{"compound": "ordered In₀.₅Al₀.₅P", "space_group": "No. 122", "system": "substitutional O impurity at the P site, under the most favorable growth conditions for the defect", "method": "r2SCAN with HSE06 band edges", "formation energy in the +1 charge state with the Fermi level at the valence band maximum [eV]": 1.38, "formation energy in the 0 charge state with the Fermi level at the valence band maximum [eV]": 2.73, "formation energy in the -1 charge state with the Fermi level at the valence band maximum [eV]": 3.87, "formation energy in the -2 charge state with the Fermi level at the valence band maximum [eV]": 6.51, "formation energy in the -3 charge state with the Fermi level at the valence band maximum [eV]": 9.46}
{"compound": "Na₂UO₉P₂", "space_group": "No. 33", "system": "O vacancy, Wyck. 4a, frac. coords. 0.22 0.53 0.25, most defect-favoring growth limit", "method": "r2SCAN with HSE06 band edges", "remark": "further charges may be stable", "formation energy in the +2 charge state with the Fermi level at the valence band maximum [eV]": -2.39, "formation energy in the +1 charge state with the Fermi level at the valence band maximum [eV]": -1.29, "formation energy in the 0 charge state with the Fermi level at the valence band maximum [eV]": 1.65}